Calculated properties

Within hybrid DFT (HSE06), TiNb2RuN4 (space group P-3m1) is found to have a volume of the conventional unit cell (8 atoms) of 81.37 Å³.

Within DFT-PBEsol, NaB2P2 (space group Pmm2) is found to have a unit-cell volume of 84.85 Å³ and a number of atoms in the cell of 5.

Within r2SCAN+U, 2H-NiSrO3 is found to have a unit cell volume of 118.6 Å³ and a number of atoms in the cell of 10.

Within DFT (r2SCAN), the Ca-Au-Zn compound Ca4Au5Zn3 (space group Pm) is found to have a cell volume of 257.3 Å³ and a number of atoms in the cell of 12.

Within RPBE, the scandium aluminum nitride ScAlN2 (space group P4/mmm) is found to have a cell volume of 41.61 Å³ and a number of formula units Z of 1.

ordered GeTe0.5Se0.5 (space group Pmc21) was studied in r2SCAN+rVV10, where its volume of the unit cell (8 atoms) equals 202.9 Å³.

the Cs-Rb-K-Bi compound CsRb4KBi2 (space group P-6m2) was studied in r2SCAN+rVV10, where its cell volume V equals 404.6 Å³, its number of formula units Z equals 1 and its volume per atom equals 50.58 Å³.

the yttrium nickel copper silicide YNi4CuSi3 (space group Cmcm) was studied in DFT (r2SCAN), where its cell volume V (Z = 4) equals 483.1 Å³.

the tungsten titanium oxide WTiO4 (space group Cmmm) was studied in PBE+U, where its unit cell volume (12 atoms) equals 135.3 Å³.

NbZn2Ga (space group I4/mmm) was studied in DFT (r2SCAN), where its volume of the unit cell (Z = 2) equals 125.1 Å³ and its volume per atom equals 15.64 Å³.

Within DFT (r2SCAN), NaBrO3 (space group P213) is found to have a unit-cell volume (Z = 4) of 297.0 Å³.

Within r2SCAN-L, CuAl2-type Cr2B is found to have a unit cell volume of 110.8 Å³ and a number of formula units Z of 4.

Within DFT-PBEsol, the copper aluminum germanide Cu9Al3Ge (space group P-43m) is found to have a unit cell volume (Z = 4) of 643.8 Å³.

the titanium tungsten arsenide TiWAs (space group P-62m) was studied in MACE-MPA-0 (machine-learned potential), where its volume of the conventional unit cell (Z = 3) equals 140.8 Å³.

Within DFT-PBEsol, KAg2AsCl6 (space group R-3) is found to have a cell volume V (hexagonal axes) of 839.8 Å³, a number of formula units Z of 3 and a volume per atom of 27.99 Å³.

HgZn3Se4 (space group P3m1) was studied in PBE+D3, where its volume of the unit cell equals 195.6 Å³ and its number of formula units Z equals 1.